GdBrF2 in R-3m, #166 / r2SCAN+rVV10 / unit cell volume (hexagonal axes) 432.5 Å³ / number of formula units Z 6
WRuPtNi in Pmmm / r2SCAN meta-GGA / unit cell volume (4 atoms) 54.83 Å³
Al4SbAs3 in P-43m, #215 / MACE-MPA-0+D3(BJ) (machine-learned potential) / unit cell volume (8 atoms) 191.9 Å³ / volume per atom 23.99 Å³
LuCuO2 in R-3m / r2SCAN meta-GGA / unit cell volume (hexagonal axes, 12 atoms) 173.6 Å³
ScPdAl in P-62m, #189 / r2SCAN meta-GGA / unit cell volume (Z = 3) 157.3 Å³ / volume per atom 17.48 Å³
cubic perovskite BaTiO3 / DFT (PBE) / unit cell volume (Z = 1) 64.97 Å³ / volume per atom 12.99 Å³
W3Si4 in I4/mmm / HSE06 hybrid DFT / unit cell volume 191.5 Å³ / number of formula units Z 2
WC-type NbN / PET-OMat-S (machine-learned potential) / unit cell volume 22.22 Å³ / number of atoms in the cell 2
Sc2RuIr in Cmmm, #65 / r2SCAN meta-GGA / unit cell volume 131.0 Å³ / number of atoms in the cell 8
MnPuF6·3H2O in Cc, #9 / r2SCAN+U / unit cell volume (68 atoms) 678.0 Å³ / volume per atom 9.970 Å³
HgZn2S2Te in P3m1, #156 / r2SCAN+D3(BJ)+SOC / unit cell volume 287.2 Å³ / number of atoms in the cell 12 / volume per atom 23.93 Å³
alpha-Li3BN2 / DFT (PBE) / unit cell volume (Z = 2) 113.4 Å³
Mg2Au6Sn in C2/m, #12 / r2SCAN meta-GGA / unit cell volume 328.9 Å³ / number of formula units Z 2
Pb2ZrHfO6 in Cm / DFT (PBE) / unit cell volume 296.6 Å³ / number of formula units Z 2
MnFe3 in Cmmm / SevenNet-l3i5 (machine-learned potential) / unit cell volume 86.06 Å³ / number of formula units Z 2
GaTaN2O in C2/m, #12 / MACE-MPA-0 (machine-learned potential) / unit cell volume 247.7 Å³ / number of atoms in the cell 20
SrMnIrAs2 in F222, #22 / SevenNet-l3i5 (machine-learned potential) / unit cell volume (20 atoms) 403.4 Å³
Ti5W3C8 in R-3m / r2SCAN meta-GGA / unit cell volume (hexagonal axes) 486.2 Å³ / number of atoms in the cell 48
SrCaCu2P2 in P-3m1, #164 / PET-MAD-S 1.6 (machine-learned potential) / unit cell volume (6 atoms) 116.8 Å³ / volume per atom 19.47 Å³
CaCu5-type LaCu5 / DFT-LDA / unit cell volume (6 atoms) 87.52 Å³
NbO in Pm-3m, #221 / DFT-LDA / unit cell volume (Z = 3) 72.39 Å³
Fe5Ni in P-6m2, #187 / DFT (PBE) (remark: doubtful) / unit cell volume (Z = 1) 62.93 Å³
K2OsO2Br4 in I4/mmm, #139 / HSE06 hybrid DFT / unit cell volume (18 atoms) 517.4 Å³
AgMnF3 in R-3c, #167 / r2SCAN+U / unit cell volume (hexagonal axes, Z = 6) 406.5 Å³